Calculated properties

At the spin-polarised G₀W₀@HSE06 (with r²SCAN+U's spin-orbit coupling added) level, copper metastannate (CuSnO3) in #2 (start: HSE06) shows a fundamental gap from one-shot GW on top of HSE06 including spin–orbit effects of 3.98 eV, a splitting between majority- and minority-spin CBMs (HSE06-based G0W0, SOC included) of 0.00 eV and an onset of unoccupied d states measured from EC (G0W0+SOC, HSE06 starting point) of 0.60 eV.